DFT results

IrPSi in Pmn2_1
functional: DFT-r2SCAN
net magnetic moment: 0.00 μB/formula unit

Ca2Sb2Sr in P-3m1
functional: DFT-r2SCAN
net magnetic moment: 0.00 μB/formula unit

CoLa2O6Ti in Fm-3m
functional: DFT-r2SCAN
remark: another spin order may be lower
net magnetic moment: 3.00 μB/formula unit

KPbFe2Cl8 in P1
functional: r²SCAN+U+rVV10
net magnetic moment: 0.00 μB/formula unit

SnSe in P3m1
functional: r²SCAN+rVV10
net magnetic moment: 0.00 μB/formula unit

Cr3Li2S6 in C2/m
functional: DFT-PBE
net magnetic moment: 0.00 μB/formula unit

cubic perovskite lead zirconate
functional: DFT-r2SCAN
net magnetic moment: 0.00 μB/formula unit

Hf2Te4Ti in C2/m
functional: r²SCAN+rVV10
net magnetic moment: 0.00 μB/formula unit

MgRh2Sn in Fm-3m
functional: DFT-r2SCAN
net magnetic moment: 0.00 μB/formula unit

Np2Se5 in P4_2/nmc
functional: optB86b-vdW+SOC
remark: doubtful: the k-mesh, or the interpolation on it, may be too coarse
net magnetic moment: 5.56 μB/formula unit

beta-sodium gallate
functional: DFT-r2SCAN
net magnetic moment: 0.00 μB/formula unit

CaSSbY in R3m
functional: rev-vdW-DF2
net magnetic moment: 0.00 μB/formula unit

Cu3GaMg2 in R-3m
functional: DFT-r2SCAN
net magnetic moment: 0.00 μB/formula unit

C18H14Cl4CuN4O10 in P-1
functional: r²SCAN+rVV10
net magnetic moment: 1.00 μB/formula unit

CoNi2Be3 in P4/mmm
functional: DFT-r2SCAN
net magnetic moment: 0.00 μB/formula unit

ZnZrNb2O8 in C2/c
functional: DFT-HSE06
net magnetic moment: 0.00 μB/formula unit